Simulation summary

According to r2SCAN, Pt9 Sb1 Zr2 (P4/mmm) has a reflectance (450 nm) of 58 %, a reflectance (550 nm) of 56 %, a reflectance (633 nm) of 57 % and a reflectance (650 nm) of 57 %.

According to r2SCAN, NbCoAl5 (P4/mmm) has a reflectance (450 nm) of 43 %, a reflectance (550 nm) of 46 %, a reflectance (633 nm) of 50 % and a reflectance (650 nm) of 50 %.

At the r2SCAN level, Co1 Mn1 Nb1 Ti1 (P4mm) shows a reflectance (450 nm) of 60 %, a reflectance (550 nm) of 56 %, a reflectance (633 nm) of 56 % and a reflectance (650 nm) of 56 %.

According to r2SCAN, Ca2 Sn1 Zn1 (Fm3̄m) has a reflectance (450 nm) of 54 %, a reflectance (550 nm) of 55 %, a reflectance (633 nm) of 55 % and a reflectance (650 nm) of 55 %.